DFT (r2SCAN) predicts that CaNiAl4 (No. 51) has a colour CIELAB (L*) of 84, a colour CIELAB (a*) of 0.00, a colour CIELAB (b*) of -1 and a colour CIELAB (C*) of 1.
DFT (r2SCAN) gives BaMnRuAs2 (No. 119) a colour CIELAB (L*) of 69, a colour CIELAB (a*) of 3, a colour CIELAB (b*) of 1 and a colour CIELAB (C*) of 3.
DFT (r2SCAN) gives FeIr3Al4 (I4/mmm) a colour CIELAB (L*) of 72, a colour CIELAB (a*) of -2, a colour CIELAB (b*) of 4 and a colour CIELAB (C*) of 5.
DFT (r2SCAN) predicts that TaFePt2 (P4/mmm) has a colour CIELAB (L*) of 80, a colour CIELAB (a*) of 0.00, a colour CIELAB (b*) of 1 and a colour CIELAB (C*) of 1.
DFT (r2SCAN) predicts that Ag5AsS5 (No. 12) has a colour CIELAB (L*) of 66, a colour CIELAB (a*) of -8, a colour CIELAB (b*) of 1 and a colour CIELAB (C*) of 8.
DFT (r2SCAN) gives Pd6Ag2Au (No. 69) a colour CIELAB (L*) of 83, a colour CIELAB (a*) of 0.00, a colour CIELAB (b*) of 6 and a colour CIELAB (C*) of 6.
DFT (r2SCAN) predicts that magnesium metal (No. 194) has a colour CIELAB (L*) of 97, a colour CIELAB (a*) of -1, a colour CIELAB (b*) of 0.00 and a colour CIELAB (C*) of 1.
DFT (r2SCAN) gives Sr2TmReO6 (No. 225) a colour CIELAB (L*) of 39, a colour CIELAB (a*) of -1, a colour CIELAB (b*) of -7 and a colour CIELAB (C*) of 7.